Calculated properties

According to r2SCAN+rVV10 shifted to the HSE06 gap, monoclinic C$_8$H$_8$OS$_2$ (space group P2$_1$, monoclinic) has a refractive index at 589 nm (along b) of 1.80, a refractive index at 589 nm (nearly perpendicular to the bc plane) of 1.93 and a refractive index at 589 nm (at 5° from c) of 2.05.
At the r2SCAN meta-GGA level, the (11-20) surface of Ga4NP3 (space group P3m1) (3.7 Å film) shows a surface ionization energy of 6.0 eV.
According to SevenNet-0 (machine-learned potential), a monoclinic Ti$_3$GaAl$_2$(100) slab (space group C2/m, monoclinic) (16.9 Å film) has a surface energy of 1.9 J/m2.
According to r2SCAN meta-GGA, rhombohedral Ba$_2$YbBiO$_6$ (space group R$\bar{3}$, rhombohedral) has an energy above hull of 0.0 meV/atom, a cohesive energy of 5.12 eV/atom, a density of 8.03 g/cm³ and a formation energy with spin-orbit coupling of -2.539 eV/atom.